According to GGA-PBEsol, Na2BrCl (P4/mmm) has a unit cell volume of 96.78 Å³ and a number of formula units Z of 1. According to GGA-PBEsol, tetragonal SnTiO3 (P4mm) has a unit cell volume of 64.64 Å³, a number of formula units Z of 1 and a volume per atom of 12.93 Å³. According to r2SCAN+rVV10, SrMgSbBr (R-3m) has a unit cell volume (hexagonal axes, 24 atoms) of 761.5 Å³. At the r²SCAN level, Ba2CrWO6 (Fm-3m) shows a unit cell volume of 512.0 Å³, a number of formula units Z of 4 and a volume per atom of 12.80 Å³. According to r²SCAN, Mg4SSe2Te (Ama2) has a unit cell volume of 862.2 Å³ and a number of formula units Z of 4. At the CAM-B3LYP level, YGe2NbO8 (I-4) shows a unit cell volume (Z = 2) of 253.7 Å³ and a volume per atom of 10.57 Å³. At the GGA-PBE level, CdZn5O6 (Cm) shows a unit cell volume of 312.2 Å³ and a number of formula units Z of 2. At the PET-OMat-S (machine-learned potential) level, InGaPSb (R3m) shows a unit cell volume (hexagonal axes) of 341.3 Å³ and a number of atoms in the cell of 12. According to r2SCAN+rVV10, CsAuBr2Cl (I4/mmm) has a unit cell volume (Z = 4) of 637.8 Å³. At the r2SCAN+D3(BJ) level, Cs3KRb2Au3I3 (Cm) shows a unit cell volume (24 atoms) of 1133 Å³. At the r²SCAN level, Hf3CoAl2C (Fd-3m) shows a unit cell volume of 1701 Å³ and a number of atoms in the cell of 112. At the rev-vdW-DF2 level, Hf2ZrTiSe8 (C2/m) shows a unit cell volume (24 atoms) of 597.1 Å³. At the PET-OMAD-S (machine-learned potential) level, La2NP (R-3m) shows a unit cell volume (hexagonal axes, 12 atoms) of 266.9 Å³. According to GGA-PBEsol, YIn2GaN4 (Pmm2) has a unit cell volume of 118.9 Å³ and a number of atoms in the cell of 8. According to r²SCAN, wurtzite CdS (P63mc) has a unit cell volume (4 atoms) of 101.3 Å³. According to HSE06+D3, SbSiTe3 (R-3) has a unit cell volume (hexagonal axes) of 894.0 Å³ and a number of atoms in the cell of 30. At the SevenNet-l3i5 (machine-learned potential) level, VNbCSi (R3m) shows a unit cell volume (hexagonal axes) of 153.9 Å³ and a number of atoms in the cell of 12. At the r²SCAN level, RuIr2Ga4Sn (P-4n2) shows a unit cell volume (Z = 4) of 513.3 Å³. According to revPBE, EuGa2Se4 (Fddd) has a unit cell volume (224 atoms) of 6319 Å³. According to GGA-PBE, gamma''-FeN has a unit cell volume of 75.28 Å³ and a number of formula units Z of 4. At the r2SCAN+D3(BJ) level, TaTi2Se6 (C2/m) shows a unit cell volume of 404.6 Å³ and a number of formula units Z of 2. At the GGA-PBEsol level, V5MoN6 (P-62m) shows a unit cell volume (Z = 1) of 103.2 Å³. According to MACE-MPA-0 (machine-learned potential), K2LiBP2 (C2/m) has a unit cell volume (24 atoms) of 581.1 Å³ and a volume per atom of 24.21 Å³. According to LDA, SnSSe (P2) has a unit cell volume of 78.67 Å³ and a number of formula units Z of 1. According to PBE+U, Gd2Fe12Si7 (P-6) has a unit cell volume of 273.0 Å³ and a number of atoms in the cell of 21. At the LDA level, HgSO4 (F-43m) shows a unit cell volume of 584.7 Å³ and a number of atoms in the cell of 24. According to r²SCAN, Ni4BiSb3 (Pmm2) has a unit cell volume (Z = 1) of 141.3 Å³. According to GGA-PBEsol, NdAlO3 perovskite (R-3c) has a unit cell volume (hexagonal axes, Z = 6) of 312.6 Å³ and a volume per atom of 10.42 Å³. According to r2SCANh, Sr2SiS4 (P21) has a unit cell volume (Z = 2) of 345.7 Å³. At the r2SCAN+U level, PbMnO3 (P63/mmc) shows a unit cell volume (20 atoms) of 240.4 Å³. According to r²SCAN, Sr3PtZr2O9 (P21/c) has a unit cell volume (60 atoms) of 800.4 Å³. At the r²SCAN level, Ta4CoP (I422) shows a unit cell volume of 184.2 Å³ and a number of atoms in the cell of 12.